We ran r²SCAN+rVV10 on C11H13NO in P21 and found that its volume is 8.6 Å³/atom. We ran a dielectric-dependent hybrid with spin–orbit coupling on the interface of β-AlGaO3 with β-Ga1.5Al0.5O3, strained to β-Al1.5In0.25Ga0.25O3 (010) and found that its conduction band offset Ec(β-Ga1.5Al0.5O3) − Ec(β-AlGaO3) is -0.636 eV, its calculated band gap of β-AlGaO3 is 6.339 eV and its calculated band gap of β-Ga1.5Al0.5O3 is 5.617 eV. When NaPH2 in C2/c is calculated with r²SCAN, the E_form is -0.27 eV per atom. We ran HSE06 on an oxygen-site vacancy (VO) in Zr2ON2 in P1 (site 1a at 0.52 0.06 0.84) (remark: further charges may be stable) and found that its E(2+/+) - E_VBM is 1.58 eV, its E_CBM - E(2+/+) is 1.07 eV, its E(+/0) - E_VBM is 2.07 eV and its E_CBM - E(+/0) is 0.58 eV.